Cr4Fe5 (I4/mmm, no. 139) by r2SCAN → energy above hull 213 meV/atom, cohesive energy 3.93 eV/atom, states at Fermi level 0.63 per eV per atom, unenhanced Sommerfeld coefficient 13.32 mJ/(mol K²), density 7.85 g/cm³
V2NP (P63/mmc) by PBEsol+DMFT → electronic heat capacity coefficient γ 8.324 mJ/(mol K²)
Fe2C (Pnnm) by r2SCAN → isochoric heat capacity (50 K) 7.2 J/(mol K), isochoric heat capacity (100 K) 26.1 J/(mol K), isochoric heat capacity (200 K) 47.7 J/(mol K), isochoric heat capacity (298 K) 58.5 J/(mol K), isochoric heat capacity (600 K) 69.9 J/(mol K), isochoric heat capacity (1000 K) 72.9 J/(mol K)
Na4CuO3 (Cc) by r2SCAN+U, quasi-harmonic to first order, at constant pressure, with the electrons' part, if any → heat capacity at constant pressure at 300 K by r2SCAN+U 175.2 J/(mol K)
ScPtAg (Cmcm, no. 63) by r2SCAN → energy above hull 55 meV/atom, cohesive energy 5.02 eV/atom, states at Fermi level 0.47 per eV per atom, unenhanced Sommerfeld coefficient 3.33 mJ/(mol K²), density 11.02 g/cm³, formation energy with spin-orbit coupling -0.810 eV/atom
ZrFe6Ge6 (P6/mmm, no. 191) by r2SCAN → energy above hull 0.0 meV/atom, cohesive energy 4.59 eV/atom, states at Fermi level 0.19 per eV per atom, unenhanced Sommerfeld coefficient 5.9 mJ/(mol K²), density 7.92 g/cm³
TiWS2Se2 (P-3m1, no. 164), -0.5% biaxial strain parallel to (0001) by PBEsol+DMFT → electronic heat capacity coefficient γ 2.166 mJ/(mol K²)
ScV4Al8 (I4/mmm, no. 139) by r2SCAN → energy above hull 62 meV/atom, cohesive energy 4.29 eV/atom, states at Fermi level 0.24 per eV per atom, unenhanced Sommerfeld coefficient 7.4 mJ/(mol K²), density 3.60 g/cm³
ZrNbNi2Ge4 (P4mm, no. 99) by r2SCAN → energy above hull 39 meV/atom, cohesive energy 5.10 eV/atom, states at Fermi level 0.34 per eV per atom, unenhanced Sommerfeld coefficient 6.32 mJ/(mol K²), density 7.93 g/cm³
CrSn2O5 (P-1, no. 2) by r2SCAN+U → energy above hull 206 meV/atom, states at Fermi level 0.18 per eV per atom, unenhanced Sommerfeld coefficient 3.44 mJ/(mol K²), density 6.22 g/cm³, formation energy with spin-orbit coupling -1.822 eV/atom
Sc6RuGa2 (P-62m, no. 189) by PBEsol+DMFT → electronic heat capacity coefficient γ 19.539 mJ/(mol K²)
amorphous Co73Hf13Mo8B6 by r2SCAN (remark: a learned potential made the glass) → vibrational entropy at 300 K 3.75 k_B per atom, zero-point energy 36.2 meV/atom
TiNbO4 (Cmmm) by PBEsol+DMFT → electronic heat capacity coefficient γ 8.988 mJ/(mol K²)
cubic Laves phase CaNi2 by r2SCAN, quasi-harmonic to first order, at constant pressure, with the electrons' part, if any → heat capacity at constant pressure at 300 K by r2SCAN 73.8 J/(mol K)
Rh2ZnAl (Fm-3m, no. 225) by r2SCAN → energy above hull 7 meV/atom, cohesive energy 4.84 eV/atom, states at Fermi level 0.26 per eV per atom, unenhanced Sommerfeld coefficient 2.44 mJ/(mol K²), density 9.37 g/cm³
ordered SrMg0.25Zn0.75 (P4/mmm, no. 123) by r2SCAN → energy above hull 59 meV/atom, cohesive energy 1.78 eV/atom, states at Fermi level 0.71 per eV per atom, unenhanced Sommerfeld coefficient 3.36 mJ/(mol K²), density 3.81 g/cm³
TaVSb4 (Cm, no. 8) by r2SCAN → energy above hull 52 meV/atom, cohesive energy 3.94 eV/atom, states at Fermi level 0.15 per eV per atom, unenhanced Sommerfeld coefficient 2.16 mJ/(mol K²), density 9.11 g/cm³, formation energy with spin-orbit coupling -0.132 eV/atom
YNbO4 (I4_1/amd, no. 141) by first-order quasi-harmonic phonons in HSE06 (with r2SCAN's k-mesh correction) → mean linear thermal expansion at 300 K by HSE06 4.6 10⁻⁶/K, mean linear thermal expansion from 300 to 1000 K by HSE06 5.5 10⁻⁶/K, mean Grüneisen parameter at 300 K by HSE06 0.82, thermal pressure coefficient at 300 K by HSE06 1.80 MPa/K, Reuss bulk modulus at 300 K by HSE06 130.1 GPa, heat capacity at constant pressure at 300 K by HSE06 115.8 J/(mol K)
Y2WRu5B2 (P4/mbm) by r2SCAN → energy above hull 0.0 meV/atom, cohesive energy 6.46 eV/atom, states at Fermi level 0.52 per eV per atom, unenhanced Sommerfeld coefficient 12.3 mJ/(mol K²), density 10.39 g/cm³, formation energy with spin-orbit coupling -0.454 eV/atom
a-W0.5B0.37Si0.08Ta0.05 by r2SCAN (remark: a learned potential made the glass) → states at Fermi level 0.39 per eV per atom, bare Sommerfeld coefficient 1.11 ×10⁻⁴ k_B/K per atom
Mg2PdAg (Fm-3m) by r2SCAN → energy above hull 7 meV/atom, cohesive energy 3.06 eV/atom, states at Fermi level 0.32 per eV per atom, unenhanced Sommerfeld coefficient 3.00 mJ/(mol K²), density 6.50 g/cm³
ZrVP (Pnma, no. 62) by r2SCAN → energy above hull 0.0 meV/atom, cohesive energy 5.80 eV/atom, states at Fermi level 0.44 per eV per atom, unenhanced Sommerfeld coefficient 3.12 mJ/(mol K²), density 6.27 g/cm³
NbO (Pm-3m, no. 221), under 7.5 GPa pressure by PBEsol+DMFT → electronic heat capacity coefficient γ 2.516 mJ/(mol K²); vs observed: NbO (ordered defect NaCl, Pm-3m) at ambient pressure: Sommerfeld coefficient = 2.48 mJ/(mol K²)
rock-salt SnSb (Fm-3m) by PET-OMAD-S (machine-learned potential) → mean linear thermal expansion coefficient at 300 K 18.95 10⁻⁶/K, mean Grüneisen parameter at 300 K 2.149, heat capacity at constant pressure at 300 K 50.84 J/(mol K), entropy at 298.15 K 92.66 J/(mol K); vs observed: SnSb (phase not stated): linear thermal expansion coefficient = 15.8 10⁻⁶/K (298 K)
CaMg3O4 (Cmmm, no. 65) by r2SCAN → lowest optical phonon at the zone centre (negative if imaginary) 209.0 cm⁻¹, mean linear thermal expansion coefficient at 300 K 11.54 10⁻⁶/K, mean Grüneisen parameter at 300 K 1.708, heat capacity at constant pressure at 300 K 157.04 J/(mol K), entropy at 298.15 K 124.88 J/(mol K)
ZnO (P6_3mc, no. 186) by r2SCAN → isochoric heat capacity (50 K) 8.0 J/(mol K), isochoric heat capacity (100 K) 18.0 J/(mol K), isochoric heat capacity (200 K) 32.2 J/(mol K), isochoric heat capacity (298 K) 39.8 J/(mol K), isochoric heat capacity (600 K) 47.0 J/(mol K), isochoric heat capacity (1000 K) 48.8 J/(mol K); vs observed: ZnO (zincite, P63mc): heat capacity = 40.417 J/(mol K) (298 K)
Pt2NiSn (P4/mmm, no. 123) by PBEsol+DMFT → electronic heat capacity coefficient γ 4.068 mJ/(mol K²)
FeB-type MnB (Pnma), -2% biaxial strain in the (100) plane by PBEsol+DMFT → electronic heat capacity coefficient γ 14.976 mJ/(mol K²); vs observed: unstrained MnB (Pnma): Sommerfeld coefficient = 5.48 mJ/(mol K²)
Cu9Al4 with 4/36 substitution of Cu atoms by Ni by r2SCAN → volume change on forming from the elements -4.32 %, heat of formation -0.276 eV/atom, energy above competing phases 0.0082 eV/atom
NdNiSi3 (Cmmm, no. 65) by r2SCAN, harmonic → ratio of the lowest phonon gap's upper edge to its lower (1 if there is no gap) by r2SCAN 1.02, zero-point energy by r2SCAN 43.6 meV per atom, vibrational entropy at 298 K by r2SCAN 131.5 J/(mol K)
Sn2Te5 (C2/m, no. 12) by r2SCAN+rVV10 → isochoric heat capacity (50 K) 105.0 J/(mol K), isochoric heat capacity (100 K) 149.1 J/(mol K), isochoric heat capacity (200 K) 167.3 J/(mol K), isochoric heat capacity (298 K) 171.5 J/(mol K), isochoric heat capacity (600 K) 173.6 J/(mol K), isochoric heat capacity (1000 K) 174.3 J/(mol K)
Ni2SeS3 (P-3m1), sheet, 2 layers by PBEsol+DMFT → electronic heat capacity coefficient γ 8.226 mJ/(mol K²)